r2SCAN meta-GGA gives tetragonal PdCeAsO in P4/nmm, no. 129 a net moment of 0.00 μB/formula unit. r²SCAN+D4 gives Lu2YC in Immm a magnetic moment per formula unit of 0.00 μB. BLYP gives tetragonal Rh3Mn2In in P4/mmm, no. 123 (remark: another spin order may be lower) a total magnetic moment of 8.29 μB/formula unit. r2SCAN meta-GGA gives rhombohedral ZrCaAs2 in R-3m, no. 166 a magnetic moment of 0.00 μB/formula unit. r²SCAN+U gives 12R-FeNaCs2F6 (remark: the magnetic order is undecided) a net magnetic moment of 0.00 μB per formula unit. r2SCAN meta-GGA predicts that tetragonal Zn4CoY5 in P4/mmm, no. 123 has a net magnetic moment of 0.00 μB per formula unit. r²SCAN+rVV10 predicts that trigonal Zr2YPo3Te3 in P-31m, no. 162 has a magnetic moment per formula unit of 0.00 μB. r²SCAN+rVV10 gives Sc4GeS3 in I4/mmm a total magnetic moment of 0.00 μB per formula unit. r2SCAN meta-GGA predicts that cubic CoFe in Fd-3m, no. 227 has a total spin moment of 4.7 μB per formula unit. r2SCAN meta-GGA predicts that rhombohedral Ir5Si3 in R-3m, no. 166 has a total magnetic moment per formula unit of 0.00 μB. r2SCAN meta-GGA predicts that tetragonal Hf8Si8PSe3S4 in P4mm, no. 99 has a total spin moment of 0.00 μB per formula unit. r²SCAN+rVV10 gives tetragonal ZnTl4Rb4Te5 in I-4, no. 82 a magnetic moment per formula unit of 0.00 μB. r2SCAN meta-GGA gives CrHfN2 in I41/amd a total magnetic moment of 2.87 μB per formula unit. r²SCAN+U+rVV10 predicts that monoclinic Co8Mg3LiCsSi16O40F8 in C2/m, no. 12 (remark: the magnetic order is undecided) has a total spin moment of 24.00 μB per formula unit. r2SCAN meta-GGA gives Cu6ZrO8 in Fm-3m a total magnetic moment of 0.00 μB per formula unit. r²SCAN+U gives monoclinic Co2Cs2O5 in Cm, no. 8 a magnetic moment per formula unit of 0.00 μB. r²SCANh gives monoclinic Ca7C3N6F8 in P2_1/m, no. 11 a total magnetic moment of 0.00 μB per formula unit. HSE06 hybrid DFT predicts that hexagonal Ta3YS6 in P6_322, no. 182 has a magnetic moment per formula unit of 0.00 μB. SCAN+rVV10 predicts that MnTe2 in Fd-3m has a net magnetic moment per f.u. of 3.07 μB. DFT (PBE) predicts that TiFe6Ge6 in P6/mmm (remark: other calculations of this phase find no net moment) has a total spin moment per formula unit of 11.23 μB. r2SCAN meta-GGA predicts that Sc6Al2O in Fm-3m has a total spin moment of 0.00 μB per formula unit. optB86b-vdW gives hexagonal InS in P6_3/mmc, no. 194 a total spin moment of 0.00 μB per formula unit. r²SCANh predicts that tetragonal AgKO in I4/mmm, no. 139 has a total magnetic moment of 0.00 μB per formula unit. DFT (PBEsol) predicts that monoclinic InAl7Pd2Ce in Cm, no. 8 (remark: another spin order may be lower) has a net moment per formula unit of 0.63 μB. DFT (PBE) predicts that orthorhombic FeYGe3 in Cmmm, no. 65 has a total spin moment of 0.00 μB per formula unit. r2SCAN meta-GGA gives monoclinic InIr2Ac2 in C2/c, no. 15 a magnetic moment of 0.00 μB per formula unit. r2SCAN meta-GGA predicts that BaSrSc8Os6Sb2 in P4mm has a total magnetic moment of 0.00 μB per formula unit. r²SCAN+U predicts that quadruple perovskite Fe4Cu3SrO12 has a total magnetic moment of 0.00 μB per formula unit. DFT (PBEsol) gives cubic NiCoSi in F-43m, no. 216 (remark: another spin order may be lower) a total magnetic moment of 1.41 μB per formula unit. r2SCAN meta-GGA gives orthorhombic IrNi3Zr4 in Pmm2, no. 25 a total magnetic moment of 0.00 μB/formula unit. r²SCAN+U gives Mn2Fe3Cr(PO4)6 in P1 a magnetic moment of 16.00 μB/formula unit. r²SCAN+rVV10 predicts that orthorhombic Ag2SiO3 in P2_12_12_1, no. 19 has a net moment of 0.00 μB/formula unit.